First-principles data

When BaNiIrZn in R3m, #160 is calculated with DFT (r2SCAN), the 3d orbital population per Zn atom (occupied states) is 10 and the occupied Zn 3d band center relative to the Fermi level is -7.47 eV.
We ran DFT (r2SCAN) on Zr3CuGa3 in C2/m, #12 and found that its 4d orbital population per Zr atom (occupied states) is 3.0, its occupied Zr 4d band center relative to the Fermi level is -1.65 eV, its 3d orbital population per Cu atom (occupied states) is 9.6, its occupied Cu 3d band center relative to the Fermi level is -3.47 eV, its 4s orbital population per Ga atom (occupied states) is 1.1 and its occupied Ga 4s band center relative to the Fermi level is -6.70 eV.
When Fe2Se3 in C2/m is calculated with DFT (r2SCAN), the 3d orbital population per Fe atom (occupied states) is 6.3, the occupied Fe 3d band center relative to the Fermi level is -4.12 eV, the 4p orbital population per Se atom (occupied states) is 4.7 and the occupied Se 4p band center relative to the Fermi level is -3.33 eV.
We ran DFT (r2SCAN) on La2Pt4Al3Si in P-4m2, #115 and found that its 3p orbital population per Al atom (occupied states) is 2.1, its occupied Al 3p band center relative to the Fermi level is -3.35 eV, its 3p orbital population per Si atom (occupied states) is 2.8 and its occupied Si 3p band center relative to the Fermi level is -3.62 eV.
We ran r2SCAN+rVV10 on K2U2PuSe6 in C2/m, #12 and found that its 3p orbital population per K atom (occupied states) is 6.0, its mean energy of the filled potassium 3p states measured from the valence band edge is -14.57 eV, its 6d orbital population per U atom (occupied states) is 2.2, its 5f orbital population per U atom (occupied states) is 3.0, its mean energy of the filled uranium 5f states measured from the valence band edge is -0.69 eV and its 6d orbital population per Pu atom (occupied states) is 2.0.
When La4Pt2Bi in Cmcm, #63 is calculated with DFT (r2SCAN), the 5d orbital population per La atom (occupied states) is 2.0, the occupied La 5d band center relative to the Fermi level is -2.26 eV, the 4f orbital population per La atom (occupied states) is 0.2, the occupied La 4f band center relative to the Fermi level is -2.26 eV, the 5d orbital population per Pt atom (occupied states) is 8.9 and the occupied Pt 5d band center relative to the Fermi level is -3.78 eV.
We ran DFT (r2SCAN) on HfZrSbP in P-3m1 and found that its 5d orbital population per Hf atom (occupied states) is 3.2, its occupied Hf 5d band center relative to the Fermi level is -3.07 eV, its 4d orbital population per Zr atom (occupied states) is 3.2, its occupied Zr 4d band center relative to the Fermi level is -2.78 eV, its 5s orbital population per Sb atom (occupied states) is 1.5 and its occupied Sb 5s band center relative to the Fermi level is -9.82 eV.
When Y5Ru2Rh in I4/mcm, #140 is calculated with DFT (r2SCAN), the 4d orbital population per Y atom (occupied states) is 1.9, the occupied Y 4d band center relative to the Fermi level is -1.89 eV, the 4d orbital population per Ru atom (occupied states) is 7.6, the occupied Ru 4d band center relative to the Fermi level is -2.03 eV, the 4d orbital population per Rh atom (occupied states) is 8.5 and the occupied Rh 4d band center relative to the Fermi level is -2.19 eV.
We ran DFT (r2SCAN) on La2MgIn in Pmmm, #47 and found that its 5d orbital population per La atom (occupied states) is 2.4, its occupied La 5d band center relative to the Fermi level is -1.27 eV, its 4f orbital population per La atom (occupied states) is 0.1, its occupied La 4f band center relative to the Fermi level is -0.75 eV, its 5s orbital population per In atom (occupied states) is 1.2 and its occupied In 5s band center relative to the Fermi level is -5.30 eV.
We ran r2SCAN+U+rVV10 on TlMnPdCl6 in P1, #1 and found that its 6s orbital population per Tl atom (occupied states) is 2.0, its mean energy of the filled thallium 6s states measured from the valence band edge is -3.31 eV, its 6p orbital population per Tl atom (occupied states) is 0.7, its 3d orbital population per Mn atom (occupied states) is 5.1, its mean energy of the filled manganese 3d states measured from the valence band edge is -4.10 eV and its 4d orbital population per Pd atom (occupied states) is 8.8.
We ran DFT (r2SCAN) on SrIrZnGa in R3m, #160 and found that its 5d orbital population per Ir atom (occupied states) is 8.5, its occupied Ir 5d band center relative to the Fermi level is -2.36 eV, its 3d orbital population per Zn atom (occupied states) is 10, its occupied Zn 3d band center relative to the Fermi level is -7.45 eV, its 4s orbital population per Ga atom (occupied states) is 1.4 and its occupied Ga 4s band center relative to the Fermi level is -6.97 eV.
We ran r2SCAN+rVV10 on NiPaSn2S5 in Cmc21, #36 and found that its 3d orbital population per Ni atom (occupied states) is 8.7, its mean energy of the filled nickel 3d states measured from the valence band edge is -1.90 eV, its 6d orbital population per Pa atom (occupied states) is 2.8, its 5f orbital population per Pa atom (occupied states) is 1.7, its mean energy of the filled protactinium 5f states measured from the valence band edge is -2.13 eV and its 5s orbital population per Sn atom (occupied states) is 1.8.
We ran DFT (r2SCAN) on ScMg2Zr in P4/mmm, #123 and found that its 3d orbital population per Sc atom (occupied states) is 2.1, its occupied Sc 3d band center relative to the Fermi level is -0.94 eV, its 4d orbital population per Zr atom (occupied states) is 3.5 and its occupied Zr 4d band center relative to the Fermi level is -1.09 eV.
When Ti9Nb4Al11 in Cmmm, #65 is calculated with DFT (r2SCAN), the 3d orbital population per Ti atom (occupied states) is 3.0, the occupied Ti 3d band center relative to the Fermi level is -1.49 eV, the 4d orbital population per Nb atom (occupied states) is 4.4, the occupied Nb 4d band center relative to the Fermi level is -2.07 eV, the 3p orbital population per Al atom (occupied states) is 2.4 and the occupied Al 3p band center relative to the Fermi level is -3.10 eV.
We ran DFT (r2SCAN) on Ti4Nb2Al3C3 in C2/c, #15 and found that its 3d orbital population per Ti atom (occupied states) is 2.8, its occupied Ti 3d band center relative to the Fermi level is -2.29 eV, its 4d orbital population per Nb atom (occupied states) is 4.1, its occupied Nb 4d band center relative to the Fermi level is -2.93 eV, its 3p orbital population per Al atom (occupied states) is 2.3 and its occupied Al 3p band center relative to the Fermi level is -2.66 eV.
We ran r2SCAN+rVV10 on Sr2MgSbAs in Cmc21, #36 and found that its 5s orbital population per Sb atom (occupied states) is 1.8, its mean energy of the filled antimony 5s states measured from the valence band edge is -8.42 eV, its 5p orbital population per Sb atom (occupied states) is 4.9, its mean energy of the filled antimony 5p states measured from the valence band edge is -1.45 eV, its 4s orbital population per As atom (occupied states) is 1.8 and its mean energy of the filled arsenic 4s states measured from the valence band edge is -9.86 eV.